First-principles data

With DFT-r2SCAN, we obtain for SnPd5Ti6 (space group Immm) a volume of 16.1 Å3/atom. Calculations on pyrite-type RuS2 (based on the r2SCAN crystal structure) with diffusion Monte Carlo yield an atomization energy per atom of 4.57 eV atom⁻¹. As measured, it has a cohesive energy of 4.87 eV per atom (heats of formation).